formula & symmetry & case & functional & remark & result \\
\hline
Mg2ZnSe2S & Cmc21 & N on Se's site & r2SCAN with HSE06 band edges & further charges may be stable & emission FWHM at room temperature for electron capture in charge state 0 0.42 eV \\
InCa3P3 & No. 62 & substitutional Cr impurity at the In site & r2SCAN with HSE06 band edges & - & emission FWHM at room temperature for electron capture in charge state 0 0.34 eV \\
Na2CaP2S6·8H2O & No. 15 & substitutional F impurity at the O site, Wyckoff site 8f, x = 0.01, y = 0.04, z = 0.65 & r2SCAN+rVV10 with HSE06 band edges & - & emission FWHM at room temperature for hole capture in charge state 0 0.73 eV \\
novgorodovaite (Ca2(C2O4)Cl2·2H2O) & - & substitutional S impurity at the O site, Wyckoff 8j, x = 0.11, y = 0.32, z = 0.99 & r2SCAN with HSE06 band edges & further charges may be stable & emission FWHM at room temperature for electron capture in charge state +1 0.75 eV \\
BeHgSe2 & No. 33 & substitutional Ni impurity at the Hg site & r2SCAN with HSE06 band edges & further charges may be stable & emission FWHM at room temperature for hole capture in charge state -1 0.27 eV \\
Nd4Na5Si4O16F & No. 82 & vacant O site, on the 8g position, fractional coordinates 0.05, 0.18, 0.22 & r2SCAN with HSE06 band edges & further charges may be stable & emission FWHM at room temperature for hole capture in charge state 0 0.76 eV \\
SnS2O6 & No. 14 & substitutional Cr impurity at the Sn site & r2SCAN with HSE06 band edges & further charges may be stable & emission FWHM at room temperature for electron capture in charge state 0 0.63 eV \\
Ca2Ba3Si2N6 & No. 15 & vacant Ba site, Wyckoff site 8f, x = 0.06, y = 0.24, z = 0.99 & r2SCAN with HSE06 band edges & further charges may be stable & emission FWHM at room temperature for electron capture in charge state -1 0.49 eV \\
Zn8TeSe7 & F-43m & interstitial Se & r2SCAN with HSE06 band edges & - & emission FWHM at room temperature for electron capture in charge state +1 0.28 eV \\
PbAs2O6 & No. 162 & substitutional Tl impurity at the Pb site & r2SCAN with HSE06 band edges & - & emission FWHM at room temperature for electron capture in charge state 0 0.54 eV \\